Calculated properties

r2SCAN gives tetragonal PbAu2Ca2 (space group P4/mbm) a real part ε_1 of the complex permittivity for 633 nm light of -8.1 and an imaginary dielectric function ε_2(633 nm) of 18.

SevenNet-0 (machine-learned potential) gives SnGe3C2 (space group Cm) (remark: doubtful: it relaxed to a cell whose proportions differ from the given one's by over 8%) a lowest Γ-point phonon frequency excluding acoustic modes (imaginary reported as negative) of 46.57 cm-1.

r2SCAN predicts that orthorhombic VMg2N3 (space group Cmc21) has an electron band mass of 1.46 m_e.

HSE06 + spin-orbit coupling predicts that hole transport in monoclinic NbTaO5 (space group Cc) has a maximum power factor per unit relaxation time (PF/τ) at 300 K of 12 ×10¹⁰ W/(m K² s), a maximum power factor per unit relaxation time (PF/τ) at 600 K of 27 ×10¹⁰ W/(m K² s) and a maximum power factor per unit relaxation time (PF/τ) at 900 K of 36 ×10¹⁰ W/(m K² s).

r²SCAN+rVV10 gives monoclinic C10H8HgI2N2S2 (space group C2/c) a volume of 15.3 Å3/atom.

r2SCAN gives rhombohedral Cu3YS3 (space group R-3) an electron polaron coupling constant α of 0.900, an electron polaron binding energy E_p of 31 meV, an effective mass of the electron polaron of 0.92 m_e, a dimensionless Fröhlich hole–phonon coupling constant of 0.769, an E_bind of the hole polaron of 26 meV and a polaron-renormalized hole effective mass of 0.74 m_e.

r2SCAN gives PdCu5Zn6 (space group Cmmm) an avg. Bader vol. (Pd) of 16.8 Å^3, an avg. Bader vol. (Cu) of 12.7 Å^3 and an avg. Bader vol. (Zn) of 12.1 Å^3.

r2SCAN predicts that trigonal AgYS2 (space group P3m1) has a shear modulus of elasticity of 16.8 GPa, a modulus of elasticity in tension of 46.4 GPa, a ν of 0.38, a ρ_calc of 4.64 g/cm³, a bulk modulus B of 65.6 GPa and a universal anisotropy index A^U of 3.4.

r2SCAN gives monoclinic Au6PdHf2 (space group C2/m) a wavelength of the reflectance dip of 390 nm and a reflectivity at the bottom of the spectral dip of 45 %.

r2SCAN predicts that tetragonal GaCo9V2 (space group P4/mmm) has a reflectivity at 450 nm of 62 %, a reflectivity at 550 nm of 66 %, a reflectivity at 633 nm of 69 % and a reflectivity at 650 nm of 69 %.

MS-B86bl gives Co2Ga2S5 (space group P63/mmc) a calculated band gap E_g of 0.00 eV.

r2SCAN gives YPtGa (space group Pnma) a number of electrons in occupied 4d states per Y atom of 2.0, a band center ε_4d − E_F of occupied Y states of -2.77 eV, a number of electrons in occupied 5d states per Pt atom of 8.9, a band center ε_5d − E_F of occupied Pt states of -3.64 eV, a number of electrons in occupied 4s states per Ga atom of 1.2 and a band center ε_4s − E_F of occupied Ga states of -6.80 eV.

r²SCAN + spin-orbit coupling predicts that electrons in AlSiSe3 (space group P-31m) has a highest power factor normalised by the relaxation time at 300 K with a Seebeck coefficient of magnitude no less than 100 microvolts per K of 1.8 ×10¹⁰ W/(m K² s).

HSE06+D3 gives orthorhombic PNO2F6 (space group Cmmm) (at 0.5 GPa) a lattice parameter a of 6.463 angstrom, a unit cell dimension c of 5.247 angstrom, a ρ_calc of 2.678 g/cm³, an average nearest-neighbor distance ⟨d_NN⟩ of 1.463 angstrom, a shortest P–neighbor distance in the first coordination shell of 1.602 angstrom and a maximum distance from P to its first-shell neighbors of 1.616 angstrom.

r2SCAN gives orthorhombic AlY3S6 (space group Cmc21) a calculated change in the smallest direct energy gap per unit volumetric strain of 1.20 eV and a bulk modulus B of 69.4 GPa.

r2SCAN gives monoclinic Sc3PdAg3O8 (space group C2/m) a lattice vibrational free energy at 50 K of 60 meV atom⁻¹, a lattice vibrational free energy at 100 K of 58 meV atom⁻¹, a lattice vibrational free energy at 200 K of 46 meV atom⁻¹, a lattice vibrational free energy at 298 K of 27 meV atom⁻¹, a lattice vibrational free energy at 600 K of -69 meV atom⁻¹ and a lattice vibrational free energy at 1000 K of -252 meV atom⁻¹.

BEEF-vdW predicts that Mo2IrSi3 (space group P4/mmm) has a lowest Γ-point phonon frequency excluding acoustic modes (imaginary reported as negative) of 48.62 cm-1.

r²SCAN+U+rVV10 predicts that Nd4Cu2O7 (space group C2/m) has a shear modulus of elasticity of 53 GPa and a modulus of elasticity in tension of 139 GPa.

PET-OMat-S (machine-learned potential) predicts that orthorhombic CdZnBa4 (space group Cmmm) (biaxially strained by -3% in the (001) plane) has a lowest Γ-point phonon frequency excluding acoustic modes (imaginary reported as negative) of 34.81 cm-1.

r²SCAN+rVV10 predicts that C14H12N2O4S (space group P21) has an EFG V_zz (S) of 3.15 ×10²¹ V/m², a S quadrupolar asymmetry parameter η_Q of 0.07, a magnitude of C_Q(S) of 5.29 MHz and a position of the highest-frequency peak in the sulfur NQR spectrum of 2.65 MHz.

r2SCAN predicts that orthorhombic InZnMgSc (space group Pmmm) (remark: metallic, and in good metals electrons carry most of the heat) has a Pugh's ratio B/G of 1.81, a longitudinal acoustic velocity of 4.71 km/s, a shear wave velocity of 2.65 km/s, a mean acoustic wave velocity of 2.95 km/s, a θ_Debye of 324 K and a lower limit of lattice thermal conductivity of 0.76 W/(m K).

r2SCAN gives a random solid solution of Mg2Si0.743Sn0.257 (space group Fm-3m) a volume of 22.4 Å3/atom.

r2SCAN gives monoclinic Zn4Ir2Sr3 (space group C2/m) a mean Bader effective charge Q_B of Sr of 1.34 e, a mean Bader effective charge Q_B of Ir of -1.55 e and a mean Bader effective charge Q_B of Zn of -0.23 e.

r2SCAN predicts that LiPdO2 (space group P-1) has an energy above the hull (EAH) of 94 meV atom⁻¹, a cohesion energy of 3.99 eV/atom and a ρ_calc of 5.80 g/cm³.